{"compound": "Rh₂MnSe₄", "space_group": "Fd3̄m", "method": "r2SCAN meta-GGA", "phonon entropy at 50 K [J/(mol K)]": 18.2, "phonon entropy at 100 K [J/(mol K)]": 67.2, "phonon entropy at 200 K [J/(mol K)]": 157.5, "phonon entropy at 298 K [J/(mol K)]": 220.5, "phonon entropy at 600 K [J/(mol K)]": 338.8, "phonon entropy at 1000 K [J/(mol K)]": 427.0}